r²SCAN run on Rh₂IrTe₆ in C2/m, no. 12 finished: width of the hyperbolic range of photon energy = 0.05 eV, chroma C* = 2, lightness L* = 78, redness a* = 0.00, yellowness b* = -1, least plasma energy over polarisations = 1.06 eV
r2SCAN+rVV10 run on InSnSb in P3m1 finished: width of the hyperbolic range of photon energy = 0.00 eV, chroma C* = 2, lightness L* = 91.1, redness a* = 0.00, yellowness b* = -2, least plasma energy over polarisations = 6.17 eV
r²SCAN run on ZrCoSn in P-62m, no. 189 finished: width of the hyperbolic range of photon energy = 0.04 eV, chroma C* = 2, lightness L* = 78.7, redness a* = 0.00, yellowness b* = 2, least plasma energy over polarisations = 0.85 eV
r²SCAN run on La₂AlI₂ in P-3m1, no. 164 finished: width of the hyperbolic range of photon energy = 0.09 eV, chroma C* = 10, lightness L* = 54, redness a* = -4, yellowness b* = 9, least plasma energy over polarisations = 0.26 eV
r2SCAN+rVV10 run on SnSb₂ in P4/nmm, no. 129 finished: width of the hyperbolic range of photon energy = 0.00 eV, chroma C* = 0.0, lightness L* = 95, redness a* = 0.00, yellowness b* = 0.0, least plasma energy over polarisations = 7.09 eV
r²SCAN run on TlHo5Te4 in I4/m finished: width of the hyperbolic range of photon energy = 0.00 eV, chroma C* = 8, lightness L* = 67.9, redness a* = 0.00, yellowness b* = 8, least plasma energy over polarisations = 3.39 eV
r²SCAN run on PdPt₈ in I4/mmm, no. 139 finished: width of the hyperbolic range of photon energy = 0.00 eV, chroma C* = 4, lightness L* = 90, redness a* = -1, yellowness b* = 4, least plasma energy over polarisations = 7.68 eV
r2SCAN+rVV10 run on TeSe in C2/m finished: width of the hyperbolic range of photon energy = 0.00 eV, chroma C* = 1, lightness L* = 95, redness a* = 0.00, yellowness b* = 1, least plasma energy over polarisations = 6.59 eV
r²SCAN run on Sc₃Ni₂Ga₉ in Immm, no. 71 finished: width of the hyperbolic range of photon energy = 0.00 eV, chroma C* = 2, lightness L* = 80, redness a* = 0.00, yellowness b* = 2, least plasma energy over polarisations = 2.48 eV
r2SCAN+rVV10 run on PaN (protactinium nitride) in Fm-3m, no. 225 finished: width of the hyperbolic range of photon energy = 0.00 eV, chroma C* = 28, lightness L* = 75.6, redness a* = 3, yellowness b* = 28, least plasma energy over polarisations = 4.72 eV